First-principles data

According to r²SCAN+U, the monoclinic CoO<sub>10</sub>P<sub>2</sub>V<sub>2</sub> (010) surface (space group P2<sub>1</sub>/c) (top layer O, then V and, on the other side, top layer P, then CoO<sub>4</sub>) has a surface energy averaged over both terminations of 1.28 J m⁻² and a mean surface stress (f<sub>xx</sub> + f<sub>yy</sub>)/2 (tension positive) of 0.8 N/m. At the r²SCAN shifted to the HSE06 gap level, wöhlerite (Ca<sub>4</sub>FNa<sub>2</sub>NbO<sub>17</sub>Si<sub>4</sub>Zr) shows a refractive index (589 nm, nearly ⊥ ab plane) of 1.73, an index of refraction at 589 nm along a principal axis tilted 3° from a of 1.74 and a real part of the refractive index for E ∥ b at 589 nm of 1.75. At the r2SCAN meta-GGA level, TiMnRh2 (space group P4/mmm) shows a normalized volume derivative of the magnetic moment, (V/M)(dM/dV) of 0.32 and an incompressibility K of 188 GPa. According to r²SCAN+rVV10, Li4Ba3Bi4 (space group Immm) (remark: metallic, and in good metals electrons carry most of the heat) has a K/μ of 1.32, a longitudinal wave velocity of 3.14 km s⁻¹, a transverse wave speed c<sub>T</sub> of 1.93 km s⁻¹, a Debye sound velocity v<sub>D</sub> of 2.13 km s⁻¹, a characteristic Debye temperature Θ of 204 K and a minimum lattice contribution to the thermal conductivity of 0.40 W m-1 K-1.